First-principles data

TPSS predicts that CdSiN2 in I-42d has a unit cell volume (Z = 4) of 191.3 Å³ and a volume per atom of 11.95 Å³.
DFT-LDA gives Tl3TeO3F3 in R3 a volume of the conventional unit cell (hexagonal axes, 30 atoms) of 521.7 Å³ and a volume per atom of 17.39 Å³.
rVV10 predicts that HfSnSSe3 in Pm has a unit cell volume (Z = 1) of 157.5 Å³.
PET-OMat-S (machine-learned potential) predicts that MgHfBi in P4/nmm has a cell volume of 147.3 Å³ and a number of formula units Z of 2.
MACE-MPA-0 (machine-learned potential) predicts that MgTi2Pt2 in P4/mbm has a cell volume V (Z = 2) of 171.9 Å³ and a volume per atom of 17.19 Å³.
r2SCAN meta-GGA predicts that Ba3Sr2V3O13 in P-3 has a unit cell volume (42 atoms) of 692.6 Å³.
DFT (PBEsol) gives Mg3CdSeTe3 in Amm2 a cell volume V of 508.8 Å³ and a number of formula units Z of 2.
r2SCAN+rVV10 predicts that Ca2LaNbO6 in R3 has a cell volume V (hexagonal axes) of 427.2 Å³ and a number of formula units Z of 3.
r2SCAN+rVV10 predicts that Na2Pb3I8 in C2/m has a cell volume of 1064 Å³ and a number of atoms in the cell of 26.
r2SCAN+rVV10 predicts that CaMg4Zn2 in Cmmm has a unit cell volume of 310.4 Å³ and a number of atoms in the cell of 14.
DFT (PBEsol) predicts that TaCo4Cu in F-43m has a conventional cell volume of 276.0 Å³, a number of formula units Z of 4 and a volume per atom of 11.50 Å³.
HSE06 hybrid DFT predicts that MoTiAl2 in P4/mmm has a cell volume V of 61.12 Å³ and a number of formula units Z of 1.